Crystal; Space group; Functional; Number of 4d electrons per yttrium atom in filled states; Centre of gravity of the occupied Y 4d states with respect to the Fermi energy [eV]; Number of 4d electrons per palladium atom in filled states; Centre of gravity of the occupied Pd 4d states with respect to the Fermi energy [eV]
orthorhombic Y-Pd compound YPd; Pnma, #62; r²SCAN; 1.9; -2.25; 9.3; -3.44